compound; space group; method; result
indium aluminum nitride In2AlN3; I-4m2, tetragonal; PBEsol; conventional cell volume (12 atoms) 163.6 Å³
PoTeSe4; P2/m, monoclinic; r2SCAN+D3(BJ); "cell volume V 342.5 Å³; number of atoms in the cell 12"